Simulation summary

Crystal	Space group	System	Theory	VBM depth below vacuum [eV]
(110) tetragonal ordered Ga0.75Al0.25P surface	I-42m, tetragonal	GaAlP2 termination above Ga2P2, from the bulk band edges	r²SCAN	5.6
(001) triclinic lithium tin oxide Li6Sn2O7 surface	P-1, triclinic	-	r²SCAN	5.3
(010) orthorhombic vanadium(IV) oxide surface	Pca2_1, orthorhombic	O termination above V, O and O, from the bulk band edges	r2SCAN+U	6.5
Cs3CoCl5	I4/mcm	(110) surface, ending in Cs over 2 Cl, from the bulk band edges	r2SCAN+U+rVV10	6.0
(100) monoclinic yttrium tin selenide Y2SnSe4 surface	C2/m, monoclinic	a half layer of Sn termination above Se, from the bulk band edges	r2SCAN+rVV10	4.6
HgMoO4	I41/a	(123) surface	r²SCAN	7.8
Ag2HgGeSe3S	Pmn21	(010) surface	r2SCAN+rVV10	5.4
Ba5Mn3O12F	P63/m	(0001) surface, ending in half a plane of Ba over 3 O, from the bulk band edges	r2SCAN+U	4.4
(11-20) trigonal ordered Cs1.5Rb1.5Bi surface	P3m1, trigonal	film 6.4 angstroms in thickness	r²SCAN	1.8
(010) monoclinic calcium iridium oxide Ca3IrO6 surface	P2_1/c, monoclinic	O termination above O, from the bulk band edges	r²SCAN	5.7
ScSb	P63/mmc	(11-20) surface, 8.2 Å film	mBEEF	4.6
potassium sodium phosphide KNa2P	-	(110)-cut slab, ≈8-Å-thick layer with the outermost Na substituted by Li, indices in the ordered crystal's lattice basis	r²SCAN	3.2